{"formula": "PbC₃O₈", "sg": "Cmmm", "xc": "MACE-MPA-0 (machine-learned potential)", "conventional cell volume (24 atoms) [Å³]": 250.3, "volume per atom [Å³]": 10.43}
{"formula": "Ga₃AlP₃N", "sg": "Pm", "xc": "hybrid DFT (HSE06)", "unit cell volume [Å³]": 140.8, "number of atoms in the cell": 8}
{"formula": "TiVS₂Se₂", "sg": "P3̄m1", "xc": "rVV10", "cell volume [Å³]": 120.7, "number of atoms in the cell": 6}
{"formula": "SbS", "sg": "P63mc", "xc": "DFT (LDA)", "unit cell volume (Z = 2) [Å³]": 108.9, "volume per atom [Å³]": 27.22}